{"compound": "In3 Mg1 Sc4", "space_group": "Pmma, no. 51", "method": "DFT (r2SCAN)", "energy above the convex hull [meV per atom]": 25, "cohesive energy Ec [eV atom⁻¹]": 3.57, "D(EF) [per eV per atom]": 0.49, "bare electronic specific heat coefficient γ [mJ/(mol K²)]": 9.20, "crystallographic density Dx [g/cm³]": 5.09}